Calculated properties

We ran r2SCAN meta-GGA on hexagonal C<sub>2</sub>Lu<sub>3</sub>Tl in P6<sub>3</sub>/mmc, #194 and found that its unit-cell volume (Z = 2) is 230.2 Å³.
When trigonal CoCuSn<sub>2</sub> in P-3m1, #164 is calculated with r2SCAN meta-GGA, the unit-cell volume is 70.40 Å³ and the number of formula units Z is 1.